Computed values

r²SCAN run on TiZrSi2 [P21/m] finished: unit cell volume = 130.3 Å³, number of atoms in the cell = 8
AM05 run on AgCu3 [I4/mmm] finished: unit cell volume = 101.5 Å³, number of atoms in the cell = 8
Hartree-Fock run on AuScBa2O6 [Fm-3m] finished: unit cell volume = 555.6 Å³, number of atoms in the cell = 40
PET-OMat-S (machine-learned potential) run on Na3AlGeSe [Ima2] finished: unit cell volume (Z = 4) = 616.3 Å³
PBE run on Li7Ge2 [Cmmm] finished: unit cell volume (36 atoms) = 545.5 Å³
PET-OMAD-S (machine-learned potential) run on In4As3Sb [I-42m] finished: unit cell volume = 475.9 Å³, number of formula units Z = 2
PBEsol run on Ag4ScY [P-1] finished: unit cell volume = 115.6 Å³, number of atoms in the cell = 6, volume per atom = 19.27 Å³
HSE06 run on ReV3 [Cmmm] finished: unit cell volume = 106.2 Å³, number of atoms in the cell = 8
HISS run on BaPtAu4 [Cmmm] finished: unit cell volume (Z = 2) = 258.4 Å³
PBEsol run on CsHBr2 [P4/mmm] finished: unit cell volume (4 atoms) = 146.6 Å³
PBE run on Al2GaInSb4 [I-42m] finished: unit cell volume = 502.8 Å³, number of atoms in the cell = 16, volume per atom = 31.42 Å³
r²SCAN run on HfCu2Ba2Se5 [C2/m] finished: unit cell volume (Z = 2) = 502.2 Å³
SCAN run on NbAs [Fm-3m] finished: unit cell volume = 144.7 Å³, number of formula units Z = 4, volume per atom = 18.08 Å³
r2SCAN+rVV10 run on BaSb [P-62m] finished: unit cell volume (Z = 6) = 514.4 Å³
LAK run on SrMgSi [Pnma] finished: unit cell volume = 303.6 Å³, number of formula units Z = 4
r²SCAN run on TaTi2C2N [P-3m1] finished: unit cell volume = 61.62 Å³, number of formula units Z = 1
mBEEF run on Zr4Sn3HfN2 [Fmmm] finished: unit cell volume = 764.9 Å³, number of atoms in the cell = 40, volume per atom = 19.12 Å³
r2SCAN+rVV10 run on LuSbO3 [R-3] finished: unit cell volume (hexagonal axes, 30 atoms) = 517.5 Å³
TM run on V2YLaO8 [I-4m2] finished: unit cell volume = 342.3 Å³, number of formula units Z = 2
SCAN+rVV10 run on Al3Ge [Fm-3m] finished: unit cell volume = 268.6 Å³, number of formula units Z = 4
r²SCAN run on CuTaSi [Pnma] finished: unit cell volume (Z = 4) = 165.1 Å³, volume per atom = 13.76 Å³
r²SCAN run on Al8Cu [I4/mmm] finished: unit cell volume (Z = 2) = 276.5 Å³
PBE run on InTlN2 [P3m1] finished: unit cell volume (8 atoms) = 141.0 Å³
PET-OMat-S+D3(BJ) (machine-learned potential) run on Ti2ZrZn3N6 [P31m] finished: unit cell volume (12 atoms) = 133.7 Å³
PET-OMAD-S (machine-learned potential) run on CdMg7O8 [Cmmm] finished: unit cell volume = 318.0 Å³, number of formula units Z = 2, volume per atom = 9.936 Å³
r²SCAN run on HfTiZn4 [F-43m] finished: unit cell volume = 371.0 Å³, number of formula units Z = 4, volume per atom = 15.46 Å³
r2SCAN+rVV10 run on NpY2Cs3Te6 [C2/m] finished: unit cell volume = 951.1 Å³, number of atoms in the cell = 24
PET-OMAD-S+D3(BJ) (machine-learned potential) run on hafnium dioxide (HfO2) [P-3m1] finished: unit cell volume (Z = 1) = 39.22 Å³
r2SCAN+rVV10 run on GaLa2Te [P4/mmm] finished: unit cell volume (4 atoms) = 129.8 Å³, volume per atom = 32.46 Å³
PBE run on NbAl2 [I4/mmm] finished: unit cell volume (6 atoms) = 99.23 Å³, volume per atom = 16.54 Å³
MACE-MPA-0 (machine-learned potential) run on AlIrO4 [P21/c] finished: unit cell volume (12 atoms) = 121.9 Å³
LDA run on lithium fluoride (LiF) [P63/mmc] finished: unit cell volume (4 atoms) = 35.20 Å³